{"formula": "B₂NAs", "sg": "#38", "xc": "PBE+D3(BJ)", "volume of the unit cell [Å³]": 101.6, "number of atoms in the cell": 8}
{"formula": "Cu₄NiIn₃Te₈", "sg": "#81", "xc": "DFT-r2SCAN", "volume of the unit cell (Z = 1) [Å³]": 460.2}
{"formula": "In2Ag3Sn2", "sg": "C2/m", "xc": "DFT (LDA)", "volume of the unit cell (14 atoms) [Å³]": 291.8}
{"formula": "SnS2", "sg": "I4/m", "xc": "SevenNet-0 (machine-learned potential)", "volume of the unit cell [Å³]": 677.2, "number of formula units Z": 8, "volume per atom [Å³]": 28.22}
{"formula": "rock-salt SrSe", "xc": "PBE+D3", "volume of the unit cell (Z = 4) [Å³]": 243.2}
{"formula": "ScSbF₆", "sg": "#148", "xc": "DFT-r2SCAN", "volume of the unit cell (hexagonal axes, Z = 3) [Å³]": 405.8}
{"formula": "HfZr₂O₆", "sg": "#5", "xc": "DFT-PBEsol", "volume of the unit cell [Å³]": 446.9, "number of atoms in the cell": 18}
{"formula": "LaBN2", "sg": "R-3c", "xc": "r²SCANh", "volume of the unit cell (hexagonal axes) [Å³]": 934.6, "number of formula units Z": 18, "volume per atom [Å³]": 12.98}
{"formula": "Mg2Ni2OF6", "sg": "Fd-3m", "xc": "PBE+U", "volume of the unit cell (Z = 8) [Å³]": 985.6}
{"formula": "Fe₂O₃", "sg": "#12", "xc": "r²SCAN+U", "volume of the unit cell [Å³]": 875.2, "number of formula units Z": 16, "volume per atom [Å³]": 10.94}
{"formula": "Al3P2As", "sg": "C222", "xc": "DFT-PBEsol", "volume of the unit cell [Å³]": 509.2, "number of formula units Z": 4}
{"formula": "Ta2Br", "sg": "C2/m", "xc": "DFT-PBEsol", "volume of the unit cell (Z = 2) [Å³]": 111.4}
{"formula": "WPd₄", "sg": "#166", "xc": "DFT-HSE06", "volume of the unit cell (hexagonal axes) [Å³]": 224.7, "number of formula units Z": 3}
{"formula": "ZnN2H4Te", "sg": "P21", "xc": "DFT-PBE", "volume of the unit cell [Å³]": 225.4, "number of atoms in the cell": 16}
{"formula": "CuTlS₂", "sg": "#115", "xc": "MACE-MPA-0 (machine-learned potential)", "volume of the unit cell [Å³]": 91.72, "number of formula units Z": 1}
{"formula": "monoclinic Ba₂TiO₄", "xc": "DFT-r2SCAN", "volume of the unit cell (28 atoms) [Å³]": 497.8, "volume per atom [Å³]": 17.78}